DFT results

- In2NiTb in Cmcm: r2SCAN states at the Fermi level 0.43 per eV per atom
- Co4YLaP4 in P4/mmm: r2SCAN states at the Fermi level 0.44 per eV per atom
- Cu2Cr3GeS8 in R-3m: r2SCAN states at the Fermi level 0.35 per eV per atom
- La8GeSe4S3 in R-3m: r2SCAN+rVV10 states at the Fermi level 0.47 per eV per atom
- ZnPd12Cr3 in P4/mmm: r2SCAN states at the Fermi level 1.22 per eV per atom
- NpAg3Se4 in C2/m: r2SCAN states at the Fermi level 0.33 per eV per atom
- ZnPt3Sr3 in Cmcm: r2SCAN states at the Fermi level 0.40 per eV per atom
- CuNi2Mn in I-4m2: r2SCAN states at the Fermi level 0.83 per eV per atom